DFT results

Compound	Space group	Case	Method	Remark	Result
trigonal Zn3Hg2MgS6	P3m1	external pressure of 1.5 GPa	GW (G0W0@HSE06)	-	computed band gap 2.22 eV
tetragonal RuTiHf2	P4/mmm	under biaxial strain of -1.5% in the (001) plane	TPSS	-	density of electronic states g(E) within roughly 0.2 eV on either side of the Fermi level 1.188 states/eV per atom; ⟨v_F⟩ 3.051 10⁵ m/s; average in-plane stress (tensile positive) -3.417 GPa
tetragonal Cd3Cs4F10	I4/mmm	-	r²SCAN	-	mean Cs Bader volume 33.2 Å3; mean Cd Bader volume 13.9 Å3; mean F Bader volume 15.1 Å3
BaZrF6	Cmme	-	r²SCAN	has imaginary modes	largest ω_LO among the polar modes 594 cm^-1
YAsO3	R3m	-	PBEsol	-	lowest q = 0 optical phonon frequency ν_opt (minus sign if imaginary) 131.7 cm^-1; mean clamped-ion dielectric constant 3.474; Tr(κ_L)/3 at room temperature 6.237 W/m·K; phonon thermal conductivity κ_ph in the plane normal to c at room temperature 6.775 W/m·K; average κ_L at room temperature (isotopically pure) 6.239 W/m·K; n_∞ (orientational average) 1.864
NbS2/MoSSe monolayer (Se side down) junction	-	-	r²SCAN+rVV10	-	W_ad (unrelaxed) 0.342 J/m^2; interfacial spacing 3.29 angstrom; work function Φ of the contact 6.29 eV; vacuum level with the sheet relative to that without it -0.136 eV
amorphous 88.9HfO2·11.1Ta2O5	-	-	r²SCAN+rVV10	a learned potential made the glass	average Born dynamical charge of hafnium 5.05 e; average Born dynamical charge of oxygen -2.49 e; average Born dynamical charge of tantalum 5.96 e
orthorhombic CoNi2Se4	Imma	-	r²SCAN	-	real permittivity ε′ at 633 nm -0.29; imaginary relative permittivity (2nk) at 633 nm 19
orthorhombic AlWS4	Cmmm	strained +5.4% in shear between [100] and [001]	HSE06	-	lowest q = 0 optical phonon frequency ν_opt (minus sign if imaginary) -214.8 cm^-1
CdZn3S4	P-43m	S vacancy, in the growth that favours it most	r²SCAN with HSE06 band edges	further charges may be stable	defect formation energy ΔH_D,q (q = +2, E_F = E_V) -1.03 eV; defect formation energy ΔH_D,q (q = +1, E_F = E_V) 0.67 eV; defect formation energy ΔH_D,q (q = 0, E_F = E_V) 1.86 eV; defect formation energy ΔH_D,q (q = -1, E_F = E_V) 4.76 eV; defect formation energy ΔH_D,q (q = -2, E_F = E_V) 7.64 eV
Ta5Nb2MoC8	C2/m	Zr substituting for Nb, 1 in 4	r²SCAN	-	density of electronic states g(E) within roughly 0.4 eV on either side of the Fermi level 0.319 states/eV per atom
rutile vanadium dioxide	-	-	LDA	-	density of electronic states g(E) within roughly 0.2 eV on either side of the Fermi level 0.624 states/eV per atom; spin polarisation of the electronic states near the Fermi level 59.59 %; maximum atom-resolved spin moment 0.745 μB